Compound; Space group; Case; Theory; Remark; Result
Ni2Ta9S6; P-62m; (10-10) surface, ending in half a plane of TaS2 over Ta; r²SCAN; -; outward shift δz of outer Ta atoms with respect to mid-slab -0.31 angstrom
KZnSb; P63/mmc; (0001) surface, ending in half a plane of K over ZnSb; r2SCAN+rVV10; The ionisation energy lies outside the usual range, so it may be wrong; outward shift δz of outer K atoms with respect to mid-slab -0.35 angstrom
CN4Sr4(101) surface; Pnma; terminated by Sr over N, N (out of CN), Sr, C (out of CN) and 2 N; r²SCAN; -; outward shift δz of outer Sr atoms with respect to mid-slab 0.16 angstrom
O2Pr2Se(01-11) surface; P-3m1; terminated by O over Pr; r²SCAN; -; outward shift δz of outer O atoms with respect to mid-slab -0.23 angstrom